First-principles data

stannite Cu2HgSnTe4, substitutional gold impurity at the tin site, on 1 of 4 sublattice sites
functional: r2SCAN
computed E_LUMO − E_HOMO: 0.000 eV

Sr3Cr2ZrO9 (C2, #5)
functional: r2SCAN+U
bulk elastic modulus: 175 GPa

Zn3Fe2(SeO3)6 (P21/c, #14)
functional: HSE06
computed Eg (direct): 3.60 eV

La5CuZn4 (P4/mmm)
functional: r2SCAN
formation energy: -0.28 eV atom⁻¹